Computed values

| Compound | Space group | Functional | Result |
|---|---|---|---|
| hexagonal Ga2TeS | No. 187 | PBE+D3(BJ) | unit-cell volume 205.3 Å³; number of atoms in the cell 8 |
| tetragonal In4AsSb3 | No. 121 | SOGGA | unit cell volume 521.2 Å³; number of formula units Z 2 |
| monoclinic CuZn2CdMg2O6 | No. 8 | GGA-PBE | cell volume 310.7 Å³; number of formula units Z 2 |
| trigonal Sn2MoSSe5 | No. 156 | rev-vdW-DF2 | cell volume 213.6 Å³; number of atoms in the cell 9 |
| tetragonal SnHfBaSrO6 | No. 123 | MACE-MPA-0 (machine-learned potential) | unit cell volume 287.6 Å³; number of atoms in the cell 20 |
| tetragonal Mn2KAsTe | No. 107 | r²SCAN+rVV10 | cell volume 258.7 Å³; number of atoms in the cell 10 |
| rhombohedral GeSi3C3Sn | No. 160 | rev-vdW-DF2 | unit-cell volume (hexagonal axes) 340.5 Å³; number of atoms in the cell 24; volume per atom 14.19 Å³ |
| tetragonal Al4ZnAg3Ca2 | No. 115 | r²SCAN | cell volume (10 atoms) 203.5 Å³ |